[r2SCAN+rVV10] C7H6O4S3 (space group P21/c): formation energy relative to the convex hull = 262 meV/atom, E_coh = 4.75 eV/atom, ρ_calc = 1.79 g/cm³
[r2SCAN with spin–orbit coupling] Ba3GeO4 (space group Pmn21), positive charge carriers (holes): thermopower at 600 K for a doping level of 1e+18 cm⁻³ = 683 μV K⁻¹, thermopower at 600 K for a doping level of 1e+19 cm⁻³ = 485 μV K⁻¹, thermopower at 600 K for a doping level of 1e+20 cm⁻³ = 292 μV K⁻¹, thermopower at 600 K for a doping level of 1e+21 cm⁻³ = 134 μV K⁻¹
[r2SCAN meta-GGA] Zr3Mn8Zn (space group P3m1) (remark: metallic, and in good metals electrons carry most of the heat): bulk modulus divided by modulus of rigidity = 1.30, longitudinal sound velocity vL = 4.82 km/s, transverse sound velocity = 2.97 km/s, mean sound velocity vm = 3.27 km/s, Debye temperature (ΘD) = 387 K, glass limit of κ_lat = 0.94 W m⁻¹ K⁻¹
[r2SCAN meta-GGA] Ta12WO33 (space group C2): hole eff. mass (b direction) = 4.1 m_e
[r2SCAN+rVV10] C2/c Ta2O5(100) on R-3m Ba3P2O8(0001): work of separation = 0.419 J m-2, smallest cross-interface atomic separation = 2.95 Å, interface dipole Δ = 0.284 eV
[r2SCAN meta-GGA] calcium pyroniobate (space group C2/m), evaluated at temperature T = 300 K: lattice thermal conductivity along the a axis = 5.7 W m⁻¹ K⁻¹, lattice thermal conductivity along the b axis = 4.2 W m⁻¹ K⁻¹, lattice thermal conductivity along [001] = 4.9 W m⁻¹ K⁻¹
[r2SCAN+rVV10] K3AgMgCl6 (space group R-3m): effective hole mass parallel to the ab plane = 22 m_e, m*h,∥c = 5.1 m_e
[HSE06+D3] α-KrF2 (space group I4/mmm) (remark: without LO-TO splitting): highest-frequency Γ mode without LO–TO splitting = 532 1/cm
[r2SCAN+U shifted to the HSE06 gap] MgMnO3 (space group Pnma): computed optical absorption onset relative to Eg = 0.30 eV, direct-transition absorption onset at α = 10 × 10⁴ cm⁻¹ = 2.98 eV, direct optical absorption coefficient α at λ = 589 nm = 0.00 per μm, ideal solar cell efficiency η (thickness L = 0.5 μm, direct absorption) = 6.6 %
[r2SCAN+rVV10] Pt (001) deposited on α-silicon nitride-type Si3N4 (10−10): interfacial spacing d = 1.75 Å
[r2SCAN meta-GGA] MgAu2Ga (space group Fm-3m): average DOS within approximately ±0.2 eV of the Fermi level = 0.268 states/eV per atom, avg. Fermi velocity vF = 11.85 10⁵ m/s, C11 = 100.3 GPa, C12 = 100.4 GPa, C44 = 32.03 GPa
[DD-RSH-CAM] ordered InAs0.25P0.75 (space group Amm2), phosphorus-site vacancy, Wyckoff position 4d (0, 0.25, 0.62): ε(+/3+) − Ev = 0.05 eV, Ec − ε(+/3+) = 1.09 eV, ε(-/+) − Ev = 0.93 eV, Ec − ε(-/+) = 0.21 eV
[HSE06 hybrid DFT] Cs3Sn2Br4Cl3 (space group Immm): computed electronic band gap = 1.42 eV
[r2SCAN+rVV10] AlGeSe (space group R-3m): per-axis rms displacement of Al atoms from equilibrium at 0 K = 0.054 Å, per-axis rms displacement of Ge atoms from equilibrium at 0 K = 0.043 Å, per-axis rms displacement of Se atoms from equilibrium at 0 K = 0.045 Å
[HSE06 hybrid DFT] Rb2Na3InO4 (space group Pnnm): computed electronic band gap = 3.49 eV
[r2SCAN meta-GGA] Hf3CuZn3 (space group Imm2): Vzz at the Cu nucleus = 5.73 ×10²¹ V/m², EFG asymmetry (Cu) = 0.04, Cu quadrupolar coupling constant CQ (absolute value) = 30.5 MHz, highest Cu NQR frequency = 15.2 MHz